Simulation summary

Within PBE+D3(BJ), AgCu₃O₈ [#38] is found to have a volume of the conventional unit cell of 255.0 Å³, a number of atoms in the cell of 24 and a volume per atom of 10.62 Å³. YSc₂PbN [#123] was studied in r²SCAN, where its volume of the conventional unit cell (Z = 1) equals 97.20 Å³. Within r²SCAN, Na₂LiFe₃O₆ [#12] is found to have a volume of the conventional unit cell of 243.6 Å³ and a number of formula units Z of 2. TiCo2Al [P4/mmm] was studied in r²SCAN (remark: doubtful), where its volume of the conventional unit cell equals 196.7 Å³ and its number of formula units Z equals 4. RuPd₄NiSi₃ [#38] was studied in MACE-MPA-0 (machine-learned potential), where its volume of the conventional unit cell (18 atoms) equals 245.6 Å³ and its volume per atom equals 13.64 Å³. Within PBEsol, CoCuSn2 [P-3m1] is found to have a volume of the conventional unit cell of 69.12 Å³ and a number of formula units Z of 1. Within PBEsol, CaPbMo2O8 [I-4] is found to have a volume of the conventional unit cell (24 atoms) of 330.6 Å³ and a volume per atom of 13.78 Å³. Within r²SCAN+rVV10, CsK₂As [#225] is found to have a volume of the conventional unit cell (Z = 4) of 547.8 Å³ and a volume per atom of 34.24 Å³. Li₂HgSiS₃Se [#8] was studied in r²SCAN, where its volume of the conventional unit cell equals 342.1 Å³ and its number of atoms in the cell equals 16. Hf₃Cu₄SiGe [#174] was studied in PBEsol, where its volume of the conventional unit cell (Z = 1) equals 134.3 Å³. LiSi₂N₃ [#36] was studied in MACE-MPA-0 (machine-learned potential), where its volume of the conventional unit cell equals 236.6 Å³ and its number of atoms in the cell equals 24. Within PBE, aluminium antimonide is found to have a volume of the conventional unit cell of 242.0 Å³ and a number of formula units Z of 4. C₁₅H₁₉ClO₃ [#2] was studied in r²SCAN+rVV10, where its volume of the conventional unit cell (Z = 2) equals 709.1 Å³. Within r²SCAN, TaCo₂Os [#123] is found to have a volume of the conventional unit cell (4 atoms) of 53.00 Å³ and a volume per atom of 13.25 Å³. PdAuSn₈ [#21] was studied in vdW-DF-C09, where its volume of the conventional unit cell (20 atoms) equals 495.9 Å³. WAu₅ [#10] was studied in PBEsol, where its volume of the conventional unit cell (Z = 1) equals 100.7 Å³. Cs₂ZnCdAs₂ [#115] was studied in PET-OMAD-S (machine-learned potential), where its volume of the conventional unit cell equals 173.9 Å³ and its number of formula units Z equals 1. PtIn₄ [#221] was studied in r²SCAN-L, where its volume of the conventional unit cell equals 142.4 Å³, its number of formula units Z equals 1 and its volume per atom equals 28.48 Å³. aluminium orthophosphate [#65] was studied in HSE06, where its volume of the conventional unit cell (12 atoms) equals 95.69 Å³. Within EAM (force field), MoW3Pt6Au6 [I4mm] is found to have a volume of the conventional unit cell of 533.5 Å³ and a number of formula units Z of 2. Within PET-OMat-S (machine-learned potential), Ni₃Sn [#139] is found to have a volume of the conventional unit cell of 103.4 Å³, a number of atoms in the cell of 8 and a volume per atom of 12.92 Å³. WMoRuPt [Pmmm] was studied in OFR2, where its volume of the conventional unit cell equals 58.95 Å³, its number of atoms in the cell equals 4 and its volume per atom equals 14.74 Å³. Ca₃VO₄ [#13] was studied in r²SCAN, where its volume of the conventional unit cell equals 201.7 Å³ and its number of formula units Z equals 2. Within LDA, Ca₆As₂PI₃ [#12] is found to have a volume of the conventional unit cell (24 atoms) of 684.3 Å³. Within r²SCAN, CaZr₂H₇ [#107] is found to have a volume of the conventional unit cell (20 atoms) of 182.0 Å³ and a volume per atom of 9.100 Å³. Ca₂YPt₄Ge₃ [#115] was studied in r²SCAN, where its volume of the conventional unit cell (10 atoms) equals 201.6 Å³. Hg₄SSe₂Te [#121] was studied in HSE12s, where its volume of the conventional unit cell equals 476.3 Å³ and its number of formula units Z equals 2. Within r²SCAN, MgGa2SeSTe2 [P1] is found to have a volume of the conventional unit cell of 197.5 Å³ and a number of atoms in the cell of 7. BaHo₂ZnO₅ [#62] was studied in r²SCAN+D3, where its volume of the conventional unit cell (Z = 4) equals 484.9 Å³. Within PBE, TaMoAs2 [P21/m] is found to have a volume of the conventional unit cell (8 atoms) of 137.9 Å³. Ti₃Pt₃Sn₂Si [#156] was studied in r²SCAN, where its volume of the conventional unit cell (9 atoms) equals 169.0 Å³. Within MACE-MPA-0+D3(BJ) (machine-learned potential), In4GaSbAs4 [Imm2] is found to have a volume of the conventional unit cell of 572.7 Å³ and a number of formula units Z of 2.